[DFT-r2SCAN] In₆PAs₅ [P3m1], neutral Vac_As (site 2 of 5), periodic cell with 36 atoms: largest spin moment on one atom = 0.063 μB
[DFT-r2SCAN] Sc3Al2N4 [P-3m1]: volume = 11.4 Å³ per atom
[DFT-HSE06] nickel manganese fluoride NiMnF₆ [Fm-3m]: energy of formation = -2.44 eV per atom
[DFT-r2SCAN] Ca₂IrAl intermetallic [R3m]: calculated band gap = 0.00 eV
[DFT-r2SCAN] Y2ON [P4/mmm], (111) surface: surface energy = 1.52 J/m²
[DFT-r2SCAN] pseudobrookite-type Sc₂TiO₅: bulk modulus = 176 GPa
[SevenNet-0 (machine-learned potential)] cesium cadmium triiodide [Pm-3m]: energy of formation = -1.09 eV per atom
[DFT-r2SCAN] barium strontium titanium oxide BaSrTiO₄ [I4mm]: mean electron mass = 0.71 electron masses
[DFT-r2SCAN] calcium nickel titanium oxide Ca₂NiTiO₆ [C2/m] (remark: without LO-TO splitting): top optical phonon = 792 cm⁻¹
[r2SCAN+rVV10] gallium aluminum sulfide GaAlS₃ [Cc]: density = 2.99 g/cm³, energy above competing phases = 15 meV/atom, cohesive energy = 4.23 eV/atom
[PBEsol+D3] beta-tin Ge [I41/amd]: calculated band gap = 0.00 eV
[DD-r2SCANH with spin-orbit coupling] Rb2Sn2O3 [R-3m]: excess of the least direct gap over the band gap by DD-r2SCANH = 0.00 eV